First-principles data

compound & functional & remark & calculated gap with tail states [eV] \\
\hline
glassy 74.4SiO$_{2}$·16.3Al$_{2}$O$_{3}$·9.3SrO & HSE06 & a learned potential made the glass & 5.648 \\
amorphous Si83Al12Ti5 oxide & HSE06 & a learned potential made the glass & 5.174 \\